Calculated properties

According to r2SCAN, U4RhGa12 in Im-3m, #229 has a conventional cell volume of 634.8 Å³, a number of formula units Z of 2 and a volume per atom of 18.67 Å³. At the SevenNet-0 (machine-learned potential) level, KNaMnH6 in F-43m, #216 shows a unit cell volume (Z = 4) of 451.9 Å³. According to r2SCAN+U+rVV10, Rb3Ag2VBr9 in P-3m1, #164 has a cell volume (15 atoms) of 456.0 Å³. According to r2SCAN, Sc2PdAg in P4/mmm, #123 has a cell volume of 75.52 Å³ and a number of formula units Z of 1. At the PBE level, AlVS4 in Cmmm, #65 shows a cell volume V (12 atoms) of 220.9 Å³. At the r2SCAN level, tantalum diphosphide in Immm, #71 shows a conventional cell volume of 193.7 Å³ and a number of atoms in the cell of 12. At the r2SCAN level, Pd2RhS4 in Imma, #74 shows a unit cell volume (Z = 4) of 495.6 Å³. According to r2SCAN, Ca3ScPd12Ge2 in P21/m has a cell volume (Z = 2) of 631.4 Å³. At the r2SCAN+rVV10 level, Ag2HgBr4 in Cmmm shows a volume of the conventional unit cell of 372.3 Å³ and a number of atoms in the cell of 14. According to r2SCAN, wülfingite (zinc hydroxide) has a conventional cell volume of 207.8 Å³ and a number of formula units Z of 4. According to r2SCAN+rVV10, potassium trichlorostannate in P212121, #19 has a volume of the conventional unit cell of 567.4 Å³ and a number of atoms in the cell of 20. According to r2SCAN+rVV10, GaTeI in P3m1, #156 has a volume of the unit cell of 104.2 Å³ and a number of atoms in the cell of 3. At the HSE06 level, RbAlS3 in Cc, #9 shows a volume of the conventional unit cell (20 atoms) of 577.6 Å³. According to r2SCAN+rVV10, Cs3SbS2F4 in P1, #1 has a volume of the conventional unit cell of 530.4 Å³ and a number of atoms in the cell of 20. According to PBEsol, SnPbTe2 in P4/nmm has a unit-cell volume (8 atoms) of 258.6 Å³. At the r2SCAN+rVV10 level, lithium carbonate in C2/m, #12 shows a unit cell volume (Z = 4) of 237.6 Å³. At the r2SCAN level, Ba4Bi5Te3 in P4/mmm, #123 shows a unit cell volume of 457.8 Å³ and a number of formula units Z of 1. According to r2SCAN, ZrTi6SnSi3 in R3m has a unit-cell volume (hexagonal axes) of 553.2 Å³ and a number of formula units Z of 3. According to r2SCAN, TaNb2MoAs4 in P1, #1 has a unit cell volume (8 atoms) of 137.1 Å³. At the r2SCAN level, CsKTl2O2 in Cm, #8 shows a unit cell volume of 320.4 Å³, a number of formula units Z of 2 and a volume per atom of 26.70 Å³. At the PBEsol level, Ta3ZnN in Cmcm shows a unit-cell volume of 279.4 Å³ and a number of atoms in the cell of 20. According to PBEsol, BiCo2F9 in P321, #150 has a unit cell volume of 165.8 Å³ and a number of atoms in the cell of 12. According to PBEsol, Ti3Ru in Immm, #71 has a cell volume V of 121.7 Å³ and a number of formula units Z of 2. According to PET-OMat-S (machine-learned potential), LiMgSb in P4/nmm, #129 has a cell volume (6 atoms) of 129.6 Å³.